Simulation summary

Within r²SCAN+rVV10, HgPt4Se2S3 in C2/c is found to have a unit cell volume of 808.0 Å³ and a number of formula units Z of 4. Mg5O3(TeO3)2 in R32 was studied in r²SCAN+rVV10, where its unit cell volume (hexagonal axes, 48 atoms) equals 628.3 Å³ and its volume per atom equals 13.09 Å³. Within PBE, ordered Cd₀.₇₅Zn₀.₂₅Te₀.₂₅Se₀.₇₅ in R3m is found to have a unit cell volume (hexagonal axes) of 712.0 Å³, a number of atoms in the cell of 24 and a volume per atom of 29.67 Å³. Within PBEsol, Cu₂GdO₄ in I4₁/a is found to have a conventional cell volume (Z = 4) of 306.9 Å³ and a volume per atom of 10.96 Å³. Ga₂IrLa₅ in Pbam was studied in SevenNet-0 (machine-learned potential), where its unit-cell volume (16 atoms) equals 478.1 Å³. Within r2SCAN, Ag₂Pd₅Si₃ in Pm is found to have a unit cell volume (40 atoms) of 594.4 Å³ and a volume per atom of 14.86 Å³. TbAg2Si2 in I4/mmm was studied in SevenNet-0 (machine-learned potential), where its volume of the conventional unit cell equals 187.7 Å³ and its number of atoms in the cell equals 10. C₈H₆N₂S₃ in P2₁/c was studied in r²SCAN+rVV10, where its unit cell volume equals 884.6 Å³ and its number of atoms in the cell equals 76.